Simulation summary

Calculations on CeInSn2Br8 (space group P2/m) with r2SCAN+U shifted to the HSE06 gap yield a calculated onset above band gap of 1.24 eV, an onset of direct absorption at 10 per μm of 4.33 eV, a direct absorption at 589 nm of 0.00 per μm and an efficiency of an ideal solar cell 0.5 μm thick by direct absorption of 0.9 %.
Calculations on the Te vacancy in rhombohedral bismuth(III) telluride (6c site (0, 0, 0.21)) with r2SCAN+rVV10 with HSE06 band edges (remark: further charges may be stable) yield a transition level above valence band (+2/0) of 0.45 eV and a transition level below conduction band (+2/0) of 0.40 eV.
Calculations on hexagonal Mo2Co3Si (space group P6_3/mmc, #194) with r2SCAN meta-GGA yield an absorption of a small sphere in water (400 to 700 nm) of 8.8 μm²/μm³ and an absorption of a small sphere in water (700 to 1350 nm) of 3.2 μm²/μm³.
With r2SCAN+rVV10, we obtain for rhombohedral CdZnHf2N4 (space group R3m, #160) a magnetic moment of 0.00 μB per atom.
Calculations on the C vacancy in orthorhombic MgB2C2 (space group Cmce, #64) (8f (0, 0.08, 0.77), growth conditions giving the lowest defect formation energy) with r2SCAN with HSE06 band edges (remark: further charges may be stable) yield a formation energy with Fermi level at valence band top (charge +3) of 1.80 eV, a formation energy with Fermi level at valence band top (charge +2) of 1.55 eV, a formation energy with Fermi level at valence band top (charge +1) of 2.47 eV and a formation energy with Fermi level at valence band top (charge 0) of 3.76 eV.
With r2SCAN meta-GGA, we obtain for monoclinic K2Cu2PaS4 (space group C2/m, #12) a field gradient Vzz (K) of -1.06 ×10²¹ V/m², a field gradient's asymmetry (K) of 0.13, a quadrupole coupling size (K) of 1.55 MHz, a highest NQR line (K) of 0.778 MHz, a field gradient Vzz (Cu) of 1.56 ×10²¹ V/m² and a field gradient's asymmetry (Cu) of 0.70.
Calculations on Sr2LaBiAlO4 (space group P4/nmm) (wavelength: 633, thickness: 10) with DFT (PBEsol) yield a contrast of the reflectance between polarisations at 633 nm of 22 points, a mean absorption of a small sphere in water from 400 to 700 nm of 5.2 μm² per μm³, a mean absorption of a small sphere in water from 700 to 1350 nm of 27.4 μm² per μm³ and a mean ε2 of the transitions between bands from 800 to 2500 nm of 0.2.
With r2SCAN with spin–orbit coupling, we obtain for conduction electrons in orthorhombic Ba2TiS4 (space group Pnma, #62) a Seebeck coefficient at 900 K (doping 1e+18 per cm³) of -731 μV/K, a Seebeck coefficient at 900 K (doping 1e+19 per cm³) of -533 μV/K, a Seebeck coefficient at 900 K (doping 1e+20 per cm³) of -338 μV/K and a Seebeck coefficient at 900 K (doping 1e+21 per cm³) of -162 μV/K.
Calculations on trigonal CaMn2P2 (space group P-3m1, #164) with r2SCAN meta-GGA yield a rms displacement along one axis at 0 K (Ca) of 0.050 Å, a rms displacement along one axis at 0 K (Mn) of 0.045 Å and a rms displacement along one axis at 0 K (P) of 0.049 Å.
Calculations on orthorhombic ordered Sc0.625Ga0.375N (space group Cmmm, #65) with DFT (PBEsol) yield an electron effective mass of 0.24 electron masses.
With r2SCAN shifted to the HSE06 gap, we obtain for monoclinic RuAs4 (space group P2_1/c, #14) a refractive index at 589 nm (perpendicular to the ab plane) of 4.69, a refractive index at 589 nm (along b) of 4.93 and a refractive index at 589 nm (along a) of 5.12.
Calculations on monoclinic K3Ce2InS6 (space group C2/m, #12) with r2SCAN+rVV10 yield an electron effective mass of 0.94 electron masses.
With optB88-vdW, we obtain for monoclinic ordered ZrSe1.75S0.25 (space group Cm, #8) (remark: doubtful: it includes the strain energy of another functional's geometry) a formation energy of -1.44 eV per atom.
Calculations on Ir2B3 (space group P63/mmc) with PBEsol with spin–orbit coupling yield a highest phonon energy of 83 meV.
Calculations on rhombohedral CaYIrRh3 (space group R3m, #160) (strained +1.2% in shear between [0001] and [1-100]) with r2SCAN meta-GGA yield a lowest optical phonon at the zone centre (negative if imaginary) of 85.00 cm⁻¹.
With r2SCAN+U, we obtain for triclinic TlPuO3(SeO3) (space group P1, #1) a field gradient Vzz (Tl) of 6.74 ×10²¹ V/m², a field gradient's asymmetry (Tl) of 0.95, a field gradient Vzz (Se) of -33.0 ×10²¹ V/m² and a field gradient's asymmetry (Se) of 0.17.
With r2SCAN meta-GGA, we obtain for orthorhombic Ni3Cu3In2 (space group Pmmm, #47) a width of hyperbolic range of 0.00 eV and a mean interband ε2 from 800 to 2500 nm of 36.
Calculations on La5GaSe8 (space group I-4) with r2SCAN+rVV10 yield a mean on site force constant (La) of 104 N/m, a mean on site force constant (Ga) of 17 N/m and a mean on site force constant (Se) of 82 N/m.
With r2SCAN meta-GGA, we obtain for orthorhombic Mn5Os3 (space group Cmmm, #65) (remark: with spin-orbit coupling) an energy above competing phases of 51 meV/atom.
Calculations on hexagonal CrRhAs (space group P-62m, #189) with r2SCAN meta-GGA yield a shear modulus of 67.0 GPa, a Young's modulus of 176 GPa, a Poisson ratio of 0.32, a density of 8.51 g/cm³, a hydrostatic bulk modulus of 160 GPa and a universal anisotropy index of 0.03.
With HSE06 hybrid DFT, we obtain for rhombohedral Sc6MoO12 (space group R-3, #148) a lattice constant a of 9.216 Å, a lattice constant c of 8.715 Å, a density of 4.333 g/cm³ and a mean distance to the nearest neighbour of 1.985 Å.
With r2SCAN meta-GGA, we obtain for tetragonal Hf2Pt3Ag (space group P4mm, #99) a unscreened plasma energy of free electrons of 4.67 eV, a least unscreened plasma energy over polarisations of 4.01 eV, a lowest plasmon of 11.69 eV, a sunlight absorbed by an opaque piece of 53 %, a daylight through a 10 nm film of 37 % and a width of hyperbolic range of 0.00 eV.
With r2SCAN meta-GGA, we obtain for NiPtGa (space group Pnma) an absorption of a small sphere in water (400 to 700 nm) of 18 μm²/μm³ and an absorption of a small sphere in water (700 to 1350 nm) of 4.0 μm²/μm³.
With r2SCAN meta-GGA, we obtain for Zr2TiAgC (space group P4/mmm) a wavelength (dip in reflectance) of 670 nm and a reflectance (dip in reflectance) of 45 %.